Simulation summary

- tetragonal Y₃Cu₂Al (space group No. 123): DFT-r2SCAN absolute value of the nuclear quadrupole coupling constant of aluminum 4.23 MHz, highest nuclear quadrupole resonance frequency of aluminum 1.27 MHz
- tetragonal HoBi₂O₄I (space group No. 123): DFT-r2SCAN absolute value of the nuclear quadrupole coupling constant of oxygen 4.00 MHz, highest nuclear quadrupole resonance frequency of oxygen 1.09 MHz, V_zz(I) 14.7 ×10²¹ V/m², iodine electric field gradient (EFG) asymmetry parameter 0.00, absolute value of the nuclear quadrupole coupling constant of iodine 244 MHz, highest nuclear quadrupole resonance frequency of iodine 73.3 MHz